Crystal, Space group, Case, Functional, Remark, Result
Y2CuZn2(010) surface, "C2/m, No. 12", Y2CuZn2 termination above Y2CuZn2, DFT-r2SCAN, -, Δz of surface Y (positive away from the slab center) -0.13 Å; Δz of surface Cu (positive away from the slab center) -0.12 Å; Δz of surface Zn (positive away from the slab center) -0.02 Å
Ta3NbAs4, "C2, No. 5", -, r2SCAN+rVV10, doubtful: it includes the strain energy of another functional's geometry, "E_mix (ref. TaAs and NbAs, both I41md) -0.865 meV per atom"
CaCoIr, "Imma, No. 74", -, DFT-r2SCAN, -, net magnetic moment μ 0.00 μB/atom
Hf3Pd7, "C2/m, No. 12", -, DFT-r2SCAN, -, mean Bader charge on hafnium atoms 1.76 e; mean Bader charge on palladium atoms -0.76 e
Hf3Zn3N, "Fd-3m, No. 227", -, DFT-r2SCAN, -, total DOS at the Fermi energy calculated with SOC 0.46 per eV per atom; atomization energy per atom with SOC 4.69 eV/atom
B2 TmMg, "Pm-3m, No. 221", -, DFT-r2SCAN, "metallic, and in good metals electrons carry most of the heat", bulk-to-shear modulus ratio 1.69; compressional wave velocity 3.70 km/s; sound velocity v_T (shear mode) 2.13 km/s; mean sound speed 2.37 km/s; characteristic Debye temperature Θ 237 K; minimum lattice contribution to the thermal conductivity 0.50 W/m-K
Hg3PaSe2F6, "C2/m, No. 12", -, r2SCAN+rVV10, -, energy above hull (E_hull) 35 meV per atom; cohesive energy of the solid 3.96 eV/atom; ρ 7.92 g/cm3; spin-orbit-corrected formation energy per atom -2.311 eV/atom
C13H11BrN2O3S, "P21, No. 4", -, r2SCAN+rVV10, -, m_e*[010] 6.0 m0; electron effective mass m_e* along the a direction 21 m0
Hf4GaGe, "I422, No. 97", -, DFT-r2SCAN, -, average volume per atom 19.3 Å³ per atom
GeSi2O6, "C2/c, No. 15", n-type carriers, r2SCAN + spin-orbit coupling, -, thermoelectric power (TEP) at 300 K with doping of 1e+18 per cubic centimetre -417 μV/K; thermoelectric power (TEP) at 300 K with doping of 1e+19 per cubic centimetre -226 μV/K; thermoelectric power (TEP) at 300 K with doping of 1e+20 per cubic centimetre -75 μV/K
MoGe, Pm-3m, on the lattice of MoSi, DFT-PBEsol, -, electronic density of states near the Fermi level (within about 0.2 eV) 1.152 states/eV per atom
dimolybdenum nitride, "Pmmn, No. 59", -, DFT-r2SCAN, -, g(E_F) 0.33 per eV per atom
TaNbPd3, "Cmcm, No. 63", on the lattice of TaNbAu3, PET-OMAD-S (machine-learned potential), -, minimum optical phonon frequency ω_min at the Γ point (imaginary modes negative) 59.06 1/cm
Nb5Rh6Sn, Cmmm, -, DFT-r2SCAN, -, Drude plasma frequency 3.47 eV; √⟨v_F²⟩ 2.99 ×10⁵ m/s; bulk resistivity × electron mean free path 14.1 ×10⁻¹⁶ Ω m²; lowest free-carrier plasma energy 2.48 eV; largest principal plasma frequency 4.01 eV; resistivity–mean free path product along the best axis 11.2 ×10⁻¹⁶ Ω m²
Cd5SnS5Te, P3m1, -, DFT-PBEsol, -, average volume per atom 21.9 Å³ per atom
TlCu3ZnS3, Pmm2, -, DFT-HSE06, -, computed min. direct gap 1.74 eV
YCoNi3Sn6, Cm, -, PBEsol+DMFT, -, largest paramagnetic-state d-shell local moment at long times 0.154 Bohr magnetons; largest instantaneous d-shell moment m_inst 1.342 Bohr magnetons; quasi-particle mass in units of the bare band mass 1.169
MgAg2ZnAl, P3m1, -, DFT-r2SCAN, -, interband contribution to ε_2 at 0.5 eV 10; interband contribution to ε_2 at 0.75 eV 22; interband contribution to ε_2 at 1 eV 13; interband contribution to ε_2 at 1.25 eV 9.4; interband contribution to ε_2 at 1.5 eV 5.9; interband contribution to ε_2 at 2 eV 17
HgFeF6, "P-1, No. 2", -, r2SCAN+U, -, splitting between the top valence band and the next same-spin band 0.37 eV
amorphous Ni64Ir18P18, -, -, DFT-r2SCAN, a learned potential made the glass; this method failed its lab check, κ_tot at 600 K 13.0 W/m-K
CrZn15, "P-6m2, No. 187", -, DFT-r2SCAN, -, "normalized volume derivative of the magnetic moment, (V/M)(dM/dV) 0.51; bulk modulus B 94.5 GPa"
BaLaFeTiO6, I-4, -, DFT-HSE06, not the ground state, computed VBM–CBM gap 2.88 eV
TaNb2O6, "P42/mnm, No. 136", -, DFT-HSE06, -, computed VBM–CBM gap 0.00 eV
YScTeO6, P-31c, -, r2SCAN shifted to the HSE06 gap, -, zero-frequency electronic refractive index 1.88; high-frequency dielectric constant 3.55; optical constant n at 589 nm 1.91; long-wavelength birefringence 0.073; optical birefringence at 589 nm 0.078; V_d 45